First-principles data

MgZnBe2Te4 (I-4); r²SCAN; ρ: 4.82 g cm⁻³; energy relative to competing phases: 30 meV atom⁻¹; cohesive energy of the solid: 3.09 eV per atom
iridium trioxide (R-3c); r²SCAN; ρ: 9.38 g cm⁻³; energy relative to competing phases: 111 meV atom⁻¹; N(E_F): 0.44 per eV per atom
Ba6AuP2 (C2/m); r²SCAN+rVV10; ρ: 4.15 g cm⁻³
Cu2V3Sb(PO4)6 (P1); r²SCAN+U; ρ: 3.61 g cm⁻³
CaCuF5 (C2/c); r²SCAN; ρ: 3.42 g cm⁻³; energy relative to competing phases: 9 meV atom⁻¹; cohesive energy of the solid: 4.24 eV per atom
tantalum tetraboride (P6_3/mmc); r²SCAN; ρ: 8.521 g cm⁻³; average nearest-neighbor distance ⟨d_NN⟩: 1.837 angstrom; a-axis lattice constant: 2.974 angstrom; length of lattice vector c: 11.40 angstrom; mean distance between the tantalum site and the 8 closest atoms: 2.371 angstrom
Ca2MgB12O21 (Pm); r²SCAN; ρ: 3.27 g cm⁻³; cohesive energy of the solid: 6.61 eV per atom
CdIr2Se4 (Fd-3m); r²SCAN+rVV10; ρ: 8.86 g cm⁻³; energy relative to competing phases: 23 meV atom⁻¹; cohesive energy of the solid: 4.35 eV per atom
a-HfO2-Ta2O5-Al2O3-Sc2O3 (molar ratio 61.1:20.1:15.3:3.5); r²SCAN+rVV10 (remark: a learned potential made the glass); mass density: 7.76 g cm⁻³
HgGa4Sb4Te (R3m); r²SCAN; ρ: 6.05 g cm⁻³; energy relative to competing phases: 8 meV atom⁻¹; cohesive energy of the solid: 2.65 eV per atom
ScIn2YN4 (C2/m); r²SCAN; ρ: 6.770 g cm⁻³; average nearest-neighbor distance ⟨d_NN⟩: 2.306 angstrom; a-axis lattice constant: 10.78 angstrom; unit-cell edge length b: 3.341 angstrom; length of lattice vector c: 5.805 angstrom; lattice angle β of the conventional cell: 100.2 °
ZrTi2C2 (R-3m); r²SCAN (remark: elastically unstable); ρ: 5.21 g cm⁻³
Ba4PBiO (I4mm); r²SCAN; ρ: 5.427 g cm⁻³; average nearest-neighbor distance ⟨d_NN⟩: 2.904 angstrom; a-axis lattice constant: 5.179 angstrom; length of lattice vector c: 18.37 angstrom; mean distance between the phosphorus site and the 9 closest atoms: 3.542 angstrom
a-MgO-ZrO2 (molar ratio 50:50); r²SCAN+rVV10 (remark: a learned potential made the glass); mass density: 4.54 g cm⁻³
amorphous Zr77Al23 oxynitride with 28% N; r²SCAN+rVV10 (remark: a learned potential made the glass); mass density: 5.07 g cm⁻³
pyrochlore lutetium stannate; r²SCAN; ρ: 8.50 g cm⁻³; energy relative to competing phases: -18 meV atom⁻¹; cohesive energy of the solid: 5.98 eV per atom